Calculated properties

formula	symmetry	functional	result
Rb4GeS4	P-43m, no. 215	PBEsol	volume of the conventional unit cell 282.7 Å³; number of atoms in the cell 9
magnesium metasilicate	C2/m, no. 12	WC	conventional cell volume (20 atoms) 185.3 Å³; volume per atom 9.265 Å³
CoCu5	P2/m	PET-OMat-S (machine-learned potential)	cell volume V 69.92 Å³; number of formula units Z 1; volume per atom 11.65 Å³
Al4As3Sb	R3m, no. 160	SevenNet-0 (machine-learned potential)	cell volume V (hexagonal axes) 600.2 Å³; number of formula units Z 3
AgZn2GaS4	I-42m, no. 121	PET-OMat-S (machine-learned potential)	unit-cell volume (16 atoms) 337.9 Å³
In5As2Sb3	Imm2, no. 44	PBEsol	volume of the unit cell (20 atoms) 638.3 Å³
platinum silicide	P6_3/mmc, no. 194	r2SCAN	unit cell volume (Z = 2) 63.34 Å³
Ni2GeSi	P2_1/m, no. 11	r2SCAN	conventional cell volume 100.9 Å³; number of atoms in the cell 8; volume per atom 12.61 Å³
CuPt-ordered InGaSb2	-	PBEsol	unit-cell volume (hexagonal axes, 12 atoms) 378.9 Å³
Zr2O(AsO4)2	Cmce	r2SCAN0	volume of the unit cell (Z = 4) 735.8 Å³; volume per atom 14.15 Å³
rock salt potassium bromide	-	r2SCAN	conventional cell volume 288.6 Å³; number of formula units Z 4; volume per atom 36.08 Å³
ZrCoCuSi2	F222, no. 22	PBEsol	conventional cell volume (Z = 4) 271.1 Å³